DFT results

[DFT-r2SCAN] La2Pd4AgSi3 (P-4m2): elastic constant (C11) = 172 GPa, elastic constant (C12) = 76.7 GPa, elastic constant (C13) = 113 GPa, elastic constant (C33) = 159 GPa, elastic constant (C44) = 35.7 GPa, elastic constant (C66) = 16.1 GPa
[DFT-r2SCAN] NbW4Mo (C2/m): elastic constant (C44) = 125 GPa, elastic constant (C55) = 132 GPa, elastic constant (C66) = 157 GPa, elastic constant (C15) = -10.7 GPa, elastic constant (C25) = -13.9 GPa, elastic constant (C35) = 21.7 GPa
[DFT-r2SCAN] K2LiVO4 (C2/m): elastic constant (C46) = -13.2 GPa
[DFT-r2SCAN] HfTi2Mo (Immm): elastic constant (C11) = 236 GPa, elastic constant (C12) = 96.4 GPa, elastic constant (C13) = 82.5 GPa, elastic constant (C22) = 212 GPa, elastic constant (C23) = 89.7 GPa, elastic constant (C33) = 201 GPa
[DFT-r2SCAN] PtGeSi (P21/c): elastic constant (C11) = 177 GPa, elastic constant (C12) = 129 GPa, elastic constant (C13) = 84.2 GPa, elastic constant (C22) = 206 GPa, elastic constant (C23) = 114 GPa, elastic constant (C33) = 184 GPa
[DFT-r2SCAN] Ca3Ni2Ge4 (C2/m): elastic constant (C46) = -7.9 GPa
[DFT-r2SCAN] Zr5TiN6 (C2/m): elastic constant (C46) = 39.2 GPa
[r2SCAN+U] Mn2Ge3O8 (C2/m): elastic constant (C46) = -17.7 GPa